ZnCu7Si2 (I4/mmm, No. 139) by DFT-r2SCAN → real dielectric function ε1(633 nm) -19, imaginary part of the dielectric function at 633 nm 8.0
Nb2W3Mo (Imma) by DFT-r2SCAN → real dielectric function ε1(633 nm) -4.4, imaginary part of the dielectric function at 633 nm 24
Sc2CrFe3 (P63/mmc) by DFT-r2SCAN → real dielectric function ε1(633 nm) 0.07, imaginary part of the dielectric function at 633 nm 22
Rh4SrSb12 (Im-3, No. 204) by DFT-r2SCAN → real dielectric function ε1(633 nm) 17, imaginary part of the dielectric function at 633 nm 26
Au3PdY4 (Pmm2, No. 25) by DFT-r2SCAN → real dielectric function ε1(633 nm) -7.6, imaginary part of the dielectric function at 633 nm 12
SnNi2Mg2 (Immm, No. 71) by DFT-r2SCAN → real dielectric function ε1(633 nm) -1.3, imaginary part of the dielectric function at 633 nm 14
MgTi2Pt3 (P4/mmm) by DFT-r2SCAN → real dielectric function ε1(633 nm) -7.1, imaginary part of the dielectric function at 633 nm 22
Nb10Si7 (P-31m, No. 162) by DFT-r2SCAN → real dielectric function ε1(633 nm) -0.76, imaginary part of the dielectric function at 633 nm 23